Compound, Space group, Case, Method, Computed Eg [eV]
Li2BaP2, I4/mmm, -, DFT-HSE06, 0.8
AgPdF5, Immm, -, DFT-HSE06, 0.0
Sr2NpVO6, P21/c, -, DFT-HSE06, 1.9
Ba3AlN3, "C2/m, monoclinic", -, DFT-HSE06, 1.8
YNiCu, -, "film with its surfaces parallel to the (110) planes, about 9 Å thick (on the ordered crystal's own axes), with Zn for the outermost Cu", DFT-HSE06, 0.0
AgSnF6, "P-1, triclinic", -, DFT-HSE06, 2.9
CaNiCo2O6, "C2/m, monoclinic", -, DFT-HSE06, 2.7
RbSeS4, "P-1, triclinic", -, DFT-HSE06, 1.8
PtZn2Al4, "Cmcm, orthorhombic", -, DFT-r2SCAN, 0.0
LiEu2(CN2)Br3, "Fd-3m, cubic", -, DFT-r2SCAN, 1.3
Ba2MgAgAl4, "C2/m, monoclinic", "+1.6% uniaxial strain along [010], other dimensions held", r2SCAN+SOC, 0.0
YSn3N4, P63/mmc, -, r2SCAN+SOC, 0.0
Cd4SnSSe4, "R3m, rhombohedral", on the lattice of Pb4SnSSe4, DFT-PBEsol, 0.2
Ba6Se5, "C2/m, monoclinic", -, DFT-HSE06, 0.0
CaMgF4, P4/nbm, -, DFT-HSE06, 9.3
Cs3LaF7, "Cm, monoclinic", -, DFT-HSE06, 1.8